First-principles data

* TaTiNb4Ge4 (tantalum titanium niobium germanide) (P4/m, No. 83), +2.25% biaxial strain in the (110) plane: r2SCAN lattice constant c 3.644 Å, density 8.708 g/cm³, mean distance to the nearest neighbour 2.606 Å, shortest distance from Ti to its first shell of neighbours 2.597 Å, longest distance from Ti to its first shell of neighbours 2.664 Å, strain normal to the (110) plane -1.557 %
* Ba-Sr-Eu-Bi compound BaSrEuBi2 (P2/m, No. 10), 1 + 1 superlattice: PBEsol density 6.611 g/cm³, mean distance to the nearest neighbour 3.352 Å, lattice constant a 7.092 Å, lattice constant b 5.678 Å, lattice constant c 9.918 Å, β of the conventional cell 90.52 °
* Ca-Y-In compound CaY2In2 (P4/mbm, No. 127): r2SCAN mean Bader charge (Ca) 1.18 e, mean Bader charge (Y) 1.39 e, mean Bader charge (In) -1.98 e
* La-Ag-Zn compound LaAg2Zn2 (I4/mmm, No. 139): r2SCAN (remark: metallic, and in good metals electrons carry most of the heat) bulk over shear modulus 4.23, longitudinal sound speed 3.56 km/s, transverse sound speed 1.51 km/s, mean sound speed 1.71 km/s, Debye temperature 185 K, minimum lattice thermal conductivity 0.48 W/(m K)
* InSb2Te4 (R-3m, No. 166): PBEsol + spin-orbit coupling plasma energy 3.9 eV, root mean square Fermi speed 0.57 ×10⁶ m/s, states of both spins at Fermi level 0.57 per eV per atom, electron phonon coupling lambda 0.95, transport electron phonon coupling 0.98, phonon energy below which half of the transport coupling lies 9.7 meV
* Mg5Al6O14 (magnesium aluminum oxide) (P-1, No. 2): r2SCAN volume 9.3 Å³ per atom
* RbCuInF6 (P312): PBEsol volume 17.6 Å³ per atom
* Ru-Ir compound RuIr5 (P4/mmm, No. 123): r2SCAN absorption of a small sphere in water (400 to 700 nm) 6.8 μm²/μm³, absorption of a small sphere in water (700 to 1350 nm) 1.9 μm²/μm³
* Fe-Ir compound Fe8Ir (I4/mmm, No. 139): r2SCAN interband ε2 (0.5 eV) 58, interband ε2 (0.75 eV) 39, interband ε2 (1 eV) 33, interband ε2 (1.25 eV) 27, interband ε2 (1.5 eV) 24, interband ε2 (2 eV) 19
* Cu2CrScO4 (copper chromium scandium oxide) (C2/m, No. 12): PBEsol shear modulus (Hill average) 50.19 GPa, Young's modulus (Hill average) 136.3 GPa, highest zone-centre vibration of the computed cell 736.5 cm⁻¹, largest spin moment on one atom 2.537 μB, Poisson's ratio (Hill average) 0.358, longitudinal speed of sound in a polycrystal 6.630 km/s
* Fe-Co-Pt compound Fe2CoPt (I-4m2, No. 119), (100)-oriented surface, 3.6 Å film: r2SCAN calculated band gap 0.00 eV
* Cu5Al4 (I4/mmm), (110) surface, 22.2 Å film: r2SCAN (remark: doubtful) density of states within about 0.2 eV of the Fermi level 0.290 states/eV per atom